Simulation summary

RuSbAs (space group No. 10) by r²SCAN -> hull distance 102 meV/atom, E_coh per atom 4.17 eV/atom, electronic DOS g(EF) 0.03 per eV per atom, unenhanced Sommerfeld coefficient γ 0.18 mJ/(mol K²), mass density 8.53 g/cm³, formation energy with SOC -0.265 eV/atom; vs lab value: RuSbAs (loellingite, Pnnm): density = 8.45 g/cm³ (298 K)
Nb14AlSn (space group P4/mmm) by r²SCAN -> hull distance 55 meV/atom, E_coh per atom 6.12 eV/atom, electronic DOS g(EF) 0.97 per eV per atom, unenhanced Sommerfeld coefficient γ 36.6 mJ/(mol K²), mass density 8.28 g/cm³, formation energy with SOC -0.068 eV/atom